DFT results

compound & symmetry & theory & highest polar longitudinal frequency [cm-1] \\
\hline
Na$_8$SnSi$_6$O$_{18}$ & R$\bar{3}$m, no. 166 & r2SCAN & 1182 \\
SrAg$_2$GeSe$_2$S$_2$ & C2, no. 5 & r2SCAN & 397 \\
PdSnF$_6$ & P$\bar{3}$1c, no. 163 & r²SCAN and HSE06 & 626 \\
hexagonal YInO$_3$ & P6$_3$cm, no. 185 & r2SCAN & 650 \\
Ba2SnO2Se2 & I4/mmm & r2SCAN & 402 \\
SrDy$_2$O$_4$ & Pnma, no. 62 & r2SCAN & 625 \\
BaCu2O4 & I41/a & r2SCAN & 676 \\
olivine-type NaGdGeO$_4$ & - & r²SCAN and HSE06 & 847 \\
gaudefroyite (Ca$_4$Mn$_3$O$_3$(BO$_3$)$_3$(CO$_3$)) & - & r²SCAN+U and HSE06 & 1529 \\
MgAs2Te4 & R-3m & r²SCAN and r²SCAN+rVV10 & 262 \\
SrAgSb & P6$_3$/mmc, no. 194 & r²SCAN and r²SCAN+rVV10 & 173 \\
CaCrO$_4$ & Cmcm, no. 63 & r2SCAN & 1026 \\
In$_4$SeS$_3$ & Pmn2$_1$, no. 31 & r²SCAN and r²SCAN+rVV10 & 338 \\
CsAg$_3$S$_2$ & C2/m, no. 12 & r2SCAN & 266 \\
alpha-RuP$_4$ & - & r2SCAN & 516 \\
CoAlO$_3$ & R$\bar{3}$, no. 148 & r²SCAN+U & 804 \\